Computed values

B3PW91 run on Mo₃WO₁₂ (P4, No. 75) (remark: doubtful: it includes the strain energy of another functional's geometry) finished: formation energy referenced to the P4/ncc phases of WO₃ and MoO₃ = 4.395 meV per atom